DFT results

When Al4SmBa [F-43m, #216] is calculated with r2SCAN with the coupling to phonons, the Sommerfeld coefficient γ in r2SCAN is 9.23 mJ/(mol K²).